When InMo4O6 [P4/mbm] is calculated with r2SCAN+U, the distance to the convex hull is 279 meV/atom, the DOS at E$_{F}$ is 0.14 per eV per atom, the bare electronic specific heat coefficient γ is 3.6 mJ/(mol K²) and the D$_{calc}$ is 6.81 g cm⁻³.
We ran r2SCAN meta-GGA on Fe2TiSn [P4/mmm] and found that its distance to the convex hull is 106 meV/atom, its cohesive energy of the solid is 4.40 eV/atom, its DOS at E$_{F}$ is 0.54 per eV per atom, its bare electronic specific heat coefficient γ is 5.12 mJ/(mol K²), its D$_{calc}$ is 7.52 g cm⁻³ and its DFT+SOC formation energy is -0.078 eV/atom.
We ran r2SCAN meta-GGA on GaHfSe [P4/nmm] and found that its distance to the convex hull is 66 meV/atom, its cohesive energy of the solid is 4.87 eV/atom, its DOS at E$_{F}$ is 0.41 per eV per atom, its bare electronic specific heat coefficient γ is 2.94 mJ/(mol K²), its D$_{calc}$ is 9.60 g cm⁻³ and its DFT+SOC formation energy is -0.959 eV/atom.
We ran r2SCAN meta-GGA on Ti6NbIr5 [Cmmm] and found that its distance to the convex hull is 10 meV/atom, its cohesive energy of the solid is 6.70 eV/atom, its DOS at E$_{F}$ is 0.49 per eV per atom, its bare electronic specific heat coefficient γ is 13.8 mJ/(mol K²), its D$_{calc}$ is 12.3 g cm⁻³ and its DFT+SOC formation energy is -0.851 eV/atom.
We ran r2SCAN meta-GGA on MgFe3B4 [Cmcm] and found that its distance to the convex hull is 155 meV/atom, its cohesive energy of the solid is 5.14 eV/atom, its DOS at E$_{F}$ is 0.27 per eV per atom, its bare electronic specific heat coefficient γ is 5.04 mJ/(mol K²) and its D$_{calc}$ is 5.56 g cm⁻³.
We ran r2SCAN meta-GGA on Mg$_{4}$Rh$_{3}$Cu [I4/mmm] and found that its distance to the convex hull is 2 meV/atom, its cohesive energy of the solid is 3.80 eV/atom, its DOS at E$_{F}$ is 0.31 per eV per atom, its bare electronic specific heat coefficient γ is 5.76 mJ/(mol K²) and its D$_{calc}$ is 6.60 g cm⁻³.
We ran r2SCAN meta-GGA on SrAu$_{5}$Si$_{2}$Bi [P4/mmm] and found that its distance to the convex hull is 112 meV/atom, its cohesive energy of the solid is 3.62 eV/atom, its DOS at E$_{F}$ is 0.36 per eV per atom, its bare electronic specific heat coefficient γ is 7.65 mJ/(mol K²), its D$_{calc}$ is 10.35 g cm⁻³ and its DFT+SOC formation energy is -0.223 eV/atom.
When Nb3SnH2 [Ama2] is calculated with r2SCAN meta-GGA, the distance to the convex hull is 10 meV/atom, the cohesive energy of the solid is 4.82 eV/atom, the DOS at E$_{F}$ is 0.32 per eV per atom, the bare electronic specific heat coefficient γ is 4.50 mJ/(mol K²), the D$_{calc}$ is 8.31 g cm⁻³ and the DFT+SOC formation energy is -0.282 eV/atom.
When ScZr$_{3}$Zn$_{6}$ [P2$_{1}$/m] is calculated with r2SCAN meta-GGA, the distance to the convex hull is 85 meV/atom, the cohesive energy of the solid is 3.28 eV/atom, the DOS at E$_{F}$ is 0.53 per eV per atom, the bare electronic specific heat coefficient γ is 12.4 mJ/(mol K²) and the D$_{calc}$ is 6.76 g cm⁻³.
When NiCu$_{2}$Au [I$\bar{4}$m2] is calculated with r2SCAN meta-GGA, the distance to the convex hull is 67 meV/atom, the cohesive energy of the solid is 3.93 eV/atom, the DOS at E$_{F}$ is 0.47 per eV per atom, the bare electronic specific heat coefficient γ is 4.40 mJ/(mol K²), the D$_{calc}$ is 12.49 g cm⁻³ and the DFT+SOC formation energy is 0.017 eV/atom.
When YCrAl$_{5}$ [P4/mmm] is calculated with r2SCAN meta-GGA, the distance to the convex hull is 115 meV/atom, the cohesive energy of the solid is 3.90 eV/atom, the DOS at E$_{F}$ is 0.36 per eV per atom, the bare electronic specific heat coefficient γ is 5.95 mJ/(mol K²) and the D$_{calc}$ is 3.52 g cm⁻³.
When W$_{5}$RhIr$_{6}$ [Immm] is calculated with r2SCAN meta-GGA, the distance to the convex hull is 49 meV/atom, the cohesive energy of the solid is 7.61 eV/atom, the DOS at E$_{F}$ is 0.50 per eV per atom, the bare electronic specific heat coefficient γ is 14.3 mJ/(mol K²), the D$_{calc}$ is 20.44 g cm⁻³ and the DFT+SOC formation energy is -0.265 eV/atom.